First-principles data

With DFT-HSE06, we obtain for C on O's site in In2O3 (Pbcn) (site 8d at 0.15 0.39 0.4) (remark: further charges may be stable) a (3+/4+) transition level above the valence band of 2.25 eV, a (3+/4+) transition level below the conduction band of 0.22 eV, a (2+/3+) triple donor level above the valence band of 2.35 eV, a (2+/3+) triple donor level below the conduction band of 0.12 eV, a (1+/2+) double donor level above the valence band of 2.42 eV and a (1+/2+) double donor level below the conduction band of 0.06 eV.

Calculations on Sr$_2$AuSb (strontium gold antimonide) (Fm$\bar{3}$m) with DFT-HSE06 yield a calculated smallest direct band-gap energy E$_g$,dir of 0.98 eV.

Calculations on the (103) surface of Cu2BeSnS4 (I-42m) (ending in half a plane of Cu over S, from the bulk band edges) with DFT-r2SCAN yield a surface IP of 5.39 eV.

With r2SCAN+U, we obtain for Ba$_4$Co$_6$F$_{19}$ (barium cobalt fluoride) (C2) a Ba rms displacement from equilibrium along a, ⟨u_a²⟩^(1/2), at 298 K of 0.091 Å, an rms displacement of Ba along the b axis at 298 K of 0.093 Å, a 298 K rms displacement ⟨u_c²⟩^(1/2) of barium atoms of 0.090 Å, a Co rms displacement from equilibrium along a, ⟨u_a²⟩^(1/2), at 298 K of 0.090 Å, an rms displacement of Co along the b axis at 298 K of 0.094 Å and a 298 K rms displacement ⟨u_c²⟩^(1/2) of cobalt atoms of 0.091 Å.

Calculations on Cr2Pt3 (I4/mmm) (on the lattice of V2Pt3) with DFT-PBEsol yield a minimum optical phonon frequency ω$_{min}$ at the Γ point (imaginary modes negative) of 64.57 cm^-1.

Calculations on AgAsO2 (C2) with DFT-r2SCAN yield a high-frequency relative permittivity of 4.05, an ε$_{ionic}$ of 4.43, an optical refractive index of 2.01, a refractive index anisotropy (Δn) of 0.115, a sub-bandgap reflectance of 0.113 and an α$_e$ of 8.03 Å³ per formula unit.

Calculations on LiCuIn$_2$Te$_4$ (lithium copper indium telluride) (I$\bar{4}$) with r2SCAN+rVV10 yield a VBM-referenced center of mass of the occupied Te 5s partial DOS of -11.10 eV, a n(Te 5p) per atom summed over filled states of 4.5 and a VBM-referenced center of mass of the occupied Te 5p partial DOS of -2.55 eV.

Calculations on V$_\text{S}$ in hexagonal gallium(III) sulfide (P6$_1$) (site 6a at 0.0 0.35 0.87) with DD-RSH-CAM (remark: further charges may be stable) yield a (0/2+) transition level above the valence band of 1.39 eV and a (0/2+) transition level below the conduction band of 2.11 eV.

With DFT-r2SCAN, we obtain for the Mo-Ti-Mn compound Mo$_2$Ti$_3$Mn (R$\bar{3}$m) a minimum optical phonon frequency ω$_{min}$ at the Γ point (imaginary modes negative) of 24.05 cm^-1.

Calculations on BaCaRu2O8 (R-3) with DFT-r2SCAN yield an electron eff. mass (ab plane) of 4.4 m_e.

With Boltzmann equation in r2SCAN+U, we obtain for Mg$_4$NiO$_5$ (magnesium nickel oxide) (P$\bar{3}$m1) (temperature: 300) (remark: without scattering by spins) a mean phonon thermal conductivity κ$_{ph}$ at 300 K calculated using r2SCAN with a Hubbard U correction of 22.2 W m⁻¹ K⁻¹.

With r2SCAN+U, we obtain for ZnV$_3$O$_8$ (zinc vanadium oxide) (Iba2) a bulk-to-shear modulus ratio of 2.66, a longitudinal speed of sound of 6.85 km/s, a v$_t$ of 3.43 km/s, a mean acoustic wave velocity of 3.84 km/s, a Debye temperature of 495 K and a κ$_{min}$ of 1.4 W m⁻¹ K⁻¹.